Calculated properties

| crystal | symmetry | system | method | remark | result |
|---|---|---|---|---|---|
| KBOF2 | P21/c | Ba on K's site, site 4e at 0.35 0.72 0.85, in the growth that favours it most | r2SCAN with HSE06 band edges | further charges may be stable | formation energy with Fermi level in mid gap 0.18 eV |
| sodium cadmium iodide (NaCdI3) | R-3, rhombohedral | - | GGA-PBEsol | - | mean electron mass 0.25 electron masses |
| LuSBr | Pmmn | - | r2SCAN+rVV10 | - | band centre from the valence band top (filled shells, Br 4p) -1.90 eV |
| ScAlF6 | R-3 | - | r²SCAN | - | shear modulus 38.8 GPa; Young's modulus 72.3 GPa; Poisson ratio -0.07; density 2.96 g/cm³; hydrostatic bulk modulus 15.8 GPa; universal anisotropy index 3.4 |
| nickel palladium arsenide (NiPd3As8) | R-3, rhombohedral | - | r²SCAN | - | absorption of a small sphere in water (400 to 700 nm) 8.3 μm²/μm³; absorption of a small sphere in water (700 to 1350 nm) 2.7 μm²/μm³ |
| ordered Ti1.5Zr1.5Au | R32, rhombohedral | using the Ti3Nb3Au2 cell parameters | MS-PBEl | - | density of states within about 0.2 eV of the Fermi level 0.839 states/eV per atom |
| Y4Ag2InAl intermetallic | R-3m, rhombohedral | - | r²SCAN | - | electrons per atom (filled shells, In 5p) 2.8; band centre from the Fermi level (filled shells, In 5p) -1.79 eV; electrons per atom (filled shells, Al 3p) 2.7; band centre from the Fermi level (filled shells, Al 3p) -1.73 eV |
| Cmcm TiSi2(021) on R-3m RbDyO2(10-14) | - | - | r2SCAN+rVV10 | this method failed a lab check: work of separation | work of separation 1.22 J/m² |